LaPtSiN (space group No. 129) / PBEsol / volume of the conventional unit cell: 131.0 Å³ / number of formula units Z: 2
Y2Pd5Zn2In (space group P4/mbm) / r2SCAN / cell volume: 354.6 Å³ / number of formula units Z: 2